GdRb$_{2}$F$_{5}$ (Pnma)
functional: r²SCAN
distance to the convex hull: 0.0 meV/atom
atomization energy per atom: 4.94 eV per atom
density ρ: 4.84 g/cm³

MgPd6Cu2 (P42/mnm)
functional: r²SCAN
mean atomic volume: 14.3 Å3/atom

Zr$_{3}$AsTe$_{3}$ (P2$_{1}$/m)
functional: HSE
calculated band gap: 0.00 eV

LaH$_{2}$ (110)/PbTe (110) stack, fit 2
functional: r2SCAN+rVV10
remark: this method failed a lab check: work of separation
work of separation W$_{sep}$: 1.10 J/m^2

SnCoO$_{3}$ (R3c)
functional: r2SCAN+U and PBEsol+U
highest polar LO phonon frequency: 682 cm-1

Sn$_{2}$InBiS$_{5}$ (Cmc2$_{1}$)
functional: r2SCAN and r2SCAN+rVV10
maximum clamped-ion Pockels coefficient: 3.66 pm/V

Y2O2Se (P-3m1)
functional: GGA-PBEsol
lowest optical-branch frequency at the BZ center (negative for an imaginary mode): 138.8 cm-1
mean κ$_{lat}$ (T = 300 K): 15.06 W m⁻¹ K⁻¹
lattice contribution to the thermal conductivity normal to the c axis at room temperature: 15.65 W m⁻¹ K⁻¹
κ$_{ph}$ ∥ c at room temperature: 13.88 W m⁻¹ K⁻¹
direction-averaged lattice contribution to the thermal conductivity at room temperature with every element isotopically pure: 15.69 W m⁻¹ K⁻¹

Ba2BiZrO6 (P-1), (100) surface, ending in half a plane of Bi over O
functional: r²SCAN
isotropic part of the surface stress tensor (positive for tension): 1.1 N/m

Zr6CN3 (R3), (10-10) surface, ending in Zr6CN3 over Zr6CN3
functional: r²SCAN
surface energy γ̄ (mean of top and bottom surfaces): 2.30 J/m^2
half the trace of the mean surface stress tensor (tensile positive): 0.2 N/m

Nb$_{3}$Ta$_{5}$N$_{6}$ (C2/m)
functional: HSE12+SOC
calculated band gap: 0.00 eV

melt-quenched amorphous Nb$_{2}$O$_{5}$, nickel in an interstitial position, Δμ_Ni = 0 (fcc Ni), ε$_{F}$ = ε$_{VBM}$, site-averaged
functional: r²SCAN
remark: the same calculation in HSE06 failed its lab check; a learned potential made the glass
formation energy in charge state +3: -4.86 eV
formation energy in charge state +2: -4.04 eV
formation energy in charge state +1: -1.40 eV
formation energy in charge state 0: 1.81 eV

InAsS (P2$_{1}$/m)
functional: r2SCAN+rVV10
average phonon frequency: 156 cm-1
Debye temperature θ$_{D}$ from the average phonon frequency: 299 K
max. phononic bandgap width: 0 cm-1
zero-point energy: 29.0 meV/atom
specific heat capacity at constant volume c$_{V}$ (T = 298 K): 0.319 kJ/(kg K)